Ni3AgZn4 [#166] by r2SCAN -> Fermi-level density of states 0.47 per eV per atom
TiNb4Te2S6 [P63/mmc], double counting: fixed, kelvin: 600 by PBEsol+DMFT at 600 K with a fixed double counting -> proportion of states on the magnetic ions at the poorer edge of the DMFT band gap, defined as 0 if the gap is absent or set by a broad band 0.00 %
trigonal CaZn2As2(10-11)/tetragonal BaTiO3(100) interface by r2SCAN+rVV10 with HSE06 band edges -> valence band discontinuity ΔE_v (positive if higher in CaZn2As2) 3.42 eV, conduction band discontinuity ΔE_c (positive if higher in CaZn2As2) 1.35 eV
Mg2NiZnGe2 [#115] by PBEsol -> atomic volume 16.3 Å3/atom
C12H14O10 [#2] by r2SCAN+rVV10 -> hole effective mass along [100] 11 m₀
Mg3Ti9O20 [#1] by r2SCAN+U -> shear modulus of elasticity 77.2 GPa, Young's modulus E 202 GPa, negative ratio of transverse to axial strain 0.31, mass density 3.72 g/cc, incompressibility K 174 GPa, universal elastic anisotropy index 0.29
ordered In0.125Ga0.875As [#216] by r2SCAN with spin–orbit coupling (remark: The undoped crystal's own electrons and holes change the coefficient by 10 μV/K or more up to 10¹⁸ per cm³ at 900 K, and the second set's often at heavier doping and lower temperature too. Those values hang on the gap, and on giving electrons and holes the same relaxation time. r2SCAN usually makes a gap too narrow. HSE06 gives these bands a gap of 1.00 eV) -> Seebeck coefficient at zero doping and 600 K with 1/τ(E) ∝ DOS(E) -446 uV/K, Seebeck coefficient at zero doping and 900 K with 1/τ(E) ∝ DOS(E) -285 uV/K
RuPt7 [#225] by r2SCAN -> Fermi-level DOS projected onto Ru 4d orbitals (per eV per Ru atom) 1.36, Fermi-level DOS projected onto Pt 5d orbitals (per eV per Pt atom) 1.44
Fe4O5 [#5] by r2SCAN+U -> net magnetic moment μ 0.00 μB per atom
LiMg2Rh [#225] by r2SCAN -> average Bader volume of Li 3.6 Å^3, average Bader volume of Mg 7.1 Å^3, average Bader volume of Rh 46.0 Å^3
C10H10BrNO3S [#2] by r2SCAN+rVV10 -> energy separation ΔE to the next valence band 0.07 eV
zinc-blende ZnSe [F-43m], Al on Zn's site next to a vacancy of Zn by r2SCAN -> energy of the lowest-lying structure found with net charge -1 and pair distance 5.67 Å, referenced to the closest pair 0.23 eV
Ti5C4N [#166] by r2SCAN -> bulk modulus 269 GPa
NaAlOS [#26] by r2SCAN -> density of states effective mass for electrons 0.36 m₀, CB effective density of states at 300 K 5.3e+18 per cm³, energy separation between the two lowest conduction bands 1.32 eV, hole effective mass m_p* 1.9 m₀, m*_DOS,h 3.5 m₀, effective valence band density of states (300 K) 1.6e+20 per cm³
ordered CuMgHg1.5Cd0.5GaTe5 [#5], temperature: 300 by r2SCAN+rVV10 -> maximum directional lattice thermal conductivity at 300 K from the Boltzmann transport equation with r2SCAN 0.87 W/(m·K), κ_L (avg., isotopically pure, 300 K, r2SCAN-BTE) 0.69 W/(m·K), Γ_4ph/Γ_total of heat-carrying phonons (r2SCAN+vdW, 300 K) 35 %, phonon mean free path at 50% cumulative lattice thermal conductivity at 300 K (BTE, r2SCAN) 6.3 nm, r2SCAN phonon thermal conductivity in the a direction at 300 K from Boltzmann transport theory 0.79 W/(m·K), r2SCAN lattice thermal conductivity κ_L in the b direction at 300 K from the phonon Boltzmann equation 0.35 W/(m·K)
Ti3MoSi4 [Pm], -4.5% biaxial strain in the (001) plane, other dimensions held by SevenNet-l3i5 (machine-learned potential) -> energy difference ΔE with respect to the unstrained lattice 84.19 meV atom⁻¹, average in-plane normal stress (+ tensile, − compressive) -22.16 GPa